* Ni2RuPt (I-4m2): r2SCAN site-resolved magnetic moment (Ru) 0.49 μB, site-resolved magnetic moment (Pt) 0.11 μB
* monoclinic Ga3Co6Fe (P21/m, No. 11): r2SCAN site-resolved magnetic moment (Fe) 3.04 μB
* monoclinic ZrUSe4 (C2/m, No. 12): r²SCAN+rVV10 site-resolved magnetic moment (U) 1.97 μB, site-resolved magnetic moment (Zr) 0.04 μB
* triclinic FeMn5MgO12 (P1, No. 1): r²SCAN+U+rVV10 site-resolved magnetic moment (Fe) -3.94 μB
* CuFeRhO4 (C2221): r²SCAN+U site-resolved magnetic moment (Fe) 3.95 μB, site-resolved magnetic moment (Rh) -0.06 μB
* Mo4Fe25 (I-43m): r2SCAN site-resolved magnetic moment (Mo) -0.69 μB
* monoclinic Pt5Pd4Rh2 (C2/m, No. 12): r2SCAN site-resolved magnetic moment (Rh) 1.25 μB
* orthorhombic NpCuTlS3 (Cmcm, No. 63): r2SCAN site-resolved magnetic moment (Cu) -0.06 μB, site-resolved magnetic moment (Np) 2.98 μB